Computed values

We ran v2-sregTM on ε-Co3N (spins ferromagnetic) and found that its near-Fermi-level density of states (DOS, window half-width ≈ 0.2 eV) is 0.982 states/eV per atom, its spin polarization around the Fermi energy is -54.08 % and its largest on-site spin moment is 1.104 μB.